Simulation summary

Sb2Se3(010) slab (space group No. 14), Se termination above Se and 2 Sb / r²SCAN+rVV10 / surface energy 0.2 J/m2
Sr3MoO6 (space group R-3), (01-12) surface / r²SCAN / surface energy 0.9 J/m2
In2AlN2P(010) slab (space group No. 44), 5.0 Å film / PET-OMAD-S (machine-learned potential) / surface energy 0.3 J/m2
perovskite YRuO3(210) slab / r²SCAN / surface energy 1.6 J/m2
In2GeTe4 (space group I-42m), (001) surface, ending in half a plane of Ge over 2 Te / r²SCAN+rVV10 / surface energy 0.3 J/m2
AgSi15C16(20-1) slab (space group No. 8) / r²SCAN (remark: may be polar) / surface energy 2.6 J/m2
Li2PtSb(331) slab (space group No. 216) / r²SCAN+rVV10 / surface energy 0.9 J/m2
Sc4Te5Se (space group C2/m), (100) surface, ending in ScTe2 over Sc2TeSe / r²SCAN+rVV10 / surface energy 0.4 J/m2
Mg2Ga2Se3S2(0001) slab (space group No. 164), Se termination above Ga / r²SCAN+rVV10 / surface energy 0.1 J/m2
Fe3GeTe2(0001) slab (space group No. 194) / r²SCAN+rVV10 / surface energy 0.2 J/m2
hexagonal Gd2O2S (space group P-3m1), (11-20) surface, 5.7 Å film / GGA-PBEsol / surface energy 1.2 J/m2
LiInP2O7(100) slab (space group No. 4), O termination above O / r²SCAN / surface energy 0.7 J/m2
CaW3O9 (space group P21/m), (001) surface / r²SCAN / surface energy 1.1 J/m2
Tb6FeBi2(11-20) slab (space group No. 189) / r²SCAN / surface energy 0.9 J/m2
Zr (space group Fm-3m), (110) surface / r²SCAN / surface energy 1.7 J/m2; vs measured: Zr (α (hcp), P63/mmc): mean surface energy 1.9 J/m²
ordered Hf0.875Ti0.125O2(10-1) slab (space group No. 1) / r²SCAN / surface energy 1.4 J/m2